Compound & Space group & System & experiment & Method & Total (electronic + ionic) dielectric constant \\
\hline
Ba3Sn2O7 & I4/mmm & - & - & DFT-r2SCAN & 17.2 \\
Nb2O5 & C2/m & +1.6% uniaxial strain along [100], other dimensions held & unstrained Nb2O5 (amorphous): static permittivity = 41.4 (ac value) & DFT-r2SCAN & 54.2 \\